Simulation summary

[r2SCAN+rVV10] CoSbSe (space group #14): cell volume V (Z = 4) = 220.1 Å³, volume per atom = 18.34 Å³
[r2SCAN] intermetallic Sc2Ni2Sn (space group #65): unit cell volume = 173.2 Å³, number of formula units Z = 2
[HSEsol] hafnium manganese antimonide HfMn2Sb2 (space group #139): conventional cell volume (Z = 2) = 202.1 Å³
[r2SCAN+rVV10] potassium cadmium oxide K2CdO2 (space group #60): volume of the conventional unit cell (Z = 4) = 373.6 Å³
[rev-vdW-DF2] platinum selenide PtSe4 (space group #14): unit cell volume (Z = 2) = 223.9 Å³, volume per atom = 22.39 Å³
[PBE] GdPd6Bi (space group Fm-3m): volume of the conventional unit cell (Z = 4) = 567.4 Å³
[PET-OMat-S (machine-learned potential)] intermetallic TaRhCoZn (space group #216): volume of the unit cell = 225.3 Å³, number of atoms in the cell = 16, volume per atom = 14.08 Å³
[PET-MAD-S 1.6 (machine-learned potential)] In2GeTe (space group #122): unit cell volume = 518.8 Å³, number of atoms in the cell = 16, volume per atom = 32.42 Å³
[r2SCAN] lithium iridium tin germanide LiIr2Sn2Ge2 (space group #64): conventional cell volume (Z = 8) = 951.4 Å³
[r2SCAN] Gd4N3H2F (space group R3m): unit cell volume (hexagonal axes) = 405.6 Å³, number of formula units Z = 3
[r2SCAN] NaNi4O4F (space group #10): volume of the conventional unit cell (Z = 2) = 191.8 Å³, volume per atom = 9.590 Å³
[r2SCAN+rVV10] intermetallic Ag2Al (space group #36): cell volume V = 200.7 Å³, number of atoms in the cell = 12, volume per atom = 16.72 Å³
[r2SCAN+rVV10] intermetallic BaSrAgBi (space group #216): unit-cell volume (Z = 4) = 548.0 Å³
[LDA] GeSi5 (space group #12): conventional cell volume (Z = 4) = 477.7 Å³, volume per atom = 19.90 Å³
[TPSS] Y4P2Se3 (space group #187): unit-cell volume (Z = 1) = 243.0 Å³
[r2SCAN] Li3BaYCd2Sb4 (space group P3m1): unit cell volume (11 atoms) = 295.7 Å³, volume per atom = 26.88 Å³
[HSE06] SrMgPF (space group #129): cell volume V (8 atoms) = 159.0 Å³
[r2SCAN] silver zinc tin chloride Ag2ZnSnCl6 (space group #146): unit cell volume (hexagonal axes) = 726.3 Å³, number of formula units Z = 3
[AM05] vanadium tin oxide VSnO4 (space group #109): cell volume V (24 atoms) = 267.6 Å³, volume per atom = 11.15 Å³
[PBEsol] TaNS (space group #12) (remark: doubtful: it relaxed to a cell whose proportions differ from the given one's by over 8%): cell volume = 449.6 Å³, number of formula units Z = 8, volume per atom = 18.73 Å³
[r2SCAN] SrAu2S2 (space group P-3m1): volume of the unit cell (Z = 1) = 114.7 Å³, volume per atom = 22.94 Å³
[r2SCAN] Ti7Ta2Sn2C6As2 (space group P2/m): unit-cell volume (Z = 2) = 510.3 Å³
[PBEsol] scandium cobalt zinc germanide ScCo2ZnGe2 (space group #164): cell volume = 84.08 Å³, number of formula units Z = 1
[HSE06] barium tungsten oxide BaW2O6 (space group #63): cell volume V = 502.2 Å³, number of atoms in the cell = 36